First-principles data

| Crystal | Symmetry | Method | Remark | Result |
|---|---|---|---|---|
| rhombohedral NbMo<sub>2</sub>CrO<sub>6</sub> | R3, No. 146 | r2SCAN+rVV10 | doubtful | volume of the conventional unit cell (hexagonal axes, 30 atoms) 320.1 Å³ |
| RbSbF6 | R-3 | HSE | - | volume of the conventional unit cell (hexagonal axes, Z = 3) 604.3 Å³ |
| cubic thallium cadmium sulfate | P2<sub>1</sub>3, No. 198 | HSEsol | - | volume of the conventional unit cell 1116 Å³; number of formula units Z 4 |
| rhombohedral W<sub>2</sub>Be<sub>17</sub> | R-3m, No. 166 | r²SCAN | - | volume of the conventional unit cell (hexagonal axes) 482.2 Å³; number of atoms in the cell 57 |
| orthorhombic Ca<sub>2</sub>FeRu<sub>3</sub>Si<sub>2</sub>P<sub>2</sub> | Iba2, No. 45 | r²SCAN | - | volume of the conventional unit cell (Z = 4) 637.5 Å³ |
| monoclinic WMo<sub>5</sub>N<sub>6</sub> | C2/m, No. 12 | GGA-PBEsol | - | volume of the conventional unit cell 235.4 Å³; number of formula units Z 2; volume per atom 9.807 Å³ |
| tetragonal KLaZr<sub>2</sub>O<sub>6</sub> | I-42m, No. 121 | MS2 | - | volume of the conventional unit cell (20 atoms) 276.7 Å³ |
| LuCoNi3P2 | Pmn21 | r²SCAN | - | volume of the conventional unit cell (14 atoms) 173.7 Å³; volume per atom 12.41 Å³ |
| HfZrNb2O8 | Amm2 | GGA-PBEsol | - | volume of the conventional unit cell 254.5 Å³; number of atoms in the cell 24; volume per atom 10.61 Å³ |
| α-Bi2O2(SeO3) | Aem2 | B3LYP | - | volume of the conventional unit cell (Z = 8) 1112 Å³ |
| GeSc2Se2Te2 | R-3m | LDA | - | volume of the conventional unit cell (hexagonal axes) 567.4 Å³; number of formula units Z 3 |
| monoclinic SnGeSSe<sub>3</sub> | Cm, No. 8 | r2SCAN+D3(BJ) | - | volume of the conventional unit cell 572.2 Å³; number of formula units Z 4; volume per atom 23.84 Å³ |
| orthorhombic Li<sub>2</sub>SiSe<sub>3</sub> | Cmc2<sub>1</sub>, No. 36 | GGA-PBE | - | volume of the conventional unit cell (Z = 4) 565.0 Å³ |
| tetragonal Ni<sub>5</sub>Co<sub>2</sub>Sn | I4/mmm, No. 139 | HSE | doubtful | volume of the conventional unit cell 192.1 Å³; number of atoms in the cell 16 |
| rhombohedral LaYAl<sub>2</sub>O<sub>6</sub> | R32, No. 155 | SevenNet-0 (machine-learned potential) | - | volume of the conventional unit cell (hexagonal axes) 324.1 Å³; number of atoms in the cell 30 |
| Cs2Mg2BiSb | P4mm | r2SCAN+rVV10 | - | volume of the conventional unit cell (Z = 1) 219.5 Å³ |
| tetragonal lithium zinc phosphide | P4/nmm, No. 129 | PET-OMat-S (machine-learned potential) | - | volume of the conventional unit cell 97.16 Å³; number of atoms in the cell 6 |
| half-Heusler DyNiSb | - | PBE0 | - | volume of the conventional unit cell 250.3 Å³; number of atoms in the cell 12 |
| trigonal In<sub>9</sub>AlGa<sub>2</sub>N<sub>12</sub> | P31m, No. 157 | PET-OMat-S (machine-learned potential) | - | volume of the conventional unit cell (Z = 1) 357.8 Å³; volume per atom 14.91 Å³ |
| orthorhombic LiFe<sub>2</sub>O<sub>3</sub> | Pnna, No. 52 | r2SCAN+U | - | volume of the conventional unit cell (Z = 4) 271.2 Å³ |
| In4Ga3Sn2 | C2/c | r²SCAN | - | volume of the conventional unit cell (36 atoms) 882.0 Å³ |
| quartz-type boron phosphate | - | LDA | - | volume of the conventional unit cell (18 atoms) 168.5 Å³; volume per atom 9.361 Å³ |
| cubic MnFeCr<sub>4</sub>S<sub>8</sub> | F-43m, No. 216 | SevenNet-0 (machine-learned potential) | not the ground state | volume of the conventional unit cell 1002 Å³; number of formula units Z 4 |
| hexagonal Ba<sub>5</sub>W<sub>4</sub>O<sub>15</sub> | P6<sub>3</sub>/mmc, No. 194 | r²SCAN | - | volume of the conventional unit cell 677.3 Å³; number of formula units Z 2 |